{"compound": "Ho2Fe4Co13", "space_group": "R3m", "method": "PBE", "conventional cell volume (hexagonal axes) [Å³]": 727.9, "number of atoms in the cell": 57, "volume per atom [Å³]": 12.77}
{"compound": "Ag2CO3", "space_group": "P6_3/mmc", "method": "PBE+D3(BJ)", "conventional cell volume (Z = 2) [Å³]": 164.0, "volume per atom [Å³]": 13.67}
{"compound": "AgHg2InSe3S", "space_group": "Cm", "method": "mBEEF", "cell volume V [Å³]": 449.7, "number of formula units Z": 2}
{"compound": "SnSiO4", "space_group": "P21", "method": "MACE-MPA-0 (machine-learned potential)", "remark": "doubtful: it relaxed to a cell whose proportions differ from the given one's by over 8%", "cell volume V [Å³]": 215.2, "number of atoms in the cell": 12}
{"compound": "Rb3Cr2US6", "space_group": "C2/m", "method": "r2SCAN", "unit cell volume (Z = 2) [Å³]": 576.7}
{"compound": "AgSbSe2", "space_group": "Pnma", "method": "r2SCAN+rVV10", "unit cell volume [Å³]": 422.4, "number of formula units Z": 4}
{"compound": "Tl4Cu9O8", "space_group": "C2/m", "method": "r2SCAN+U+rVV10", "unit cell volume [Å³]": 646.0, "number of formula units Z": 2, "volume per atom [Å³]": 15.38}
{"compound": "CrNiSe2", "space_group": "P-3m1", "method": "PBEsol", "unit cell volume (Z = 1) [Å³]": 62.18, "volume per atom [Å³]": 15.55}
{"compound": "paraelectric RbH2PO4", "space_group": "I-42d", "method": "r2SCAN+D3", "volume of the conventional unit cell [Å³]": 407.4, "number of formula units Z": 4, "volume per atom [Å³]": 12.73}
{"compound": "Ca2As2O7", "space_group": "P2_1/c", "method": "r2SCAN", "conventional cell volume [Å³]": 594.9, "number of formula units Z": 4}
{"compound": "KThCuPo3", "space_group": "Cmcm", "method": "r2SCAN+rVV10", "cell volume V [Å³]": 828.5, "number of atoms in the cell": 24}
{"compound": "LiYbSn", "space_group": "P-6m2", "method": "MACE-MPA-0 (machine-learned potential)", "unit cell volume [Å³]": 221.5, "number of atoms in the cell": 9}
{"compound": "InAlN2", "space_group": "P3m1", "method": "r2SCAN", "unit cell volume [Å³]": 51.69, "number of atoms in the cell": 4}
{"compound": "LuCuSn", "space_group": "P63mc", "method": "MACE-MPA-0 (machine-learned potential)", "unit-cell volume (6 atoms) [Å³]": 124.6}
{"compound": "W2Nb3", "space_group": "Fmmm", "method": "PBE", "unit-cell volume (20 atoms) [Å³]": 345.9, "volume per atom [Å³]": 17.29}
{"compound": "Zn3MnS4", "space_group": "I-42m", "method": "r2SCAN+rVV10", "cell volume V [Å³]": 318.1, "number of atoms in the cell": 16, "volume per atom [Å³]": 19.88}